DFT results

| crystal | symmetry | functional | result |
|---|---|---|---|
| Co₃O₅F | P2/m, No. 10 | r2SCAN+U | energy above the convex hull 171 meV per atom; N(EF) 0.26 per eV per atom; bare Sommerfeld coefficient 5.49 mJ/(mol K²); mass per unit volume 5.81 g/cm^3 |
| Y3Ru3Ga8 | Immm | r2SCAN | energy above the convex hull 47 meV per atom; atomisation energy per atom 4.45 eV atom⁻¹; N(EF) 0.43 per eV per atom; bare Sommerfeld coefficient 14.1 mJ/(mol K²); mass per unit volume 7.43 g/cm^3 |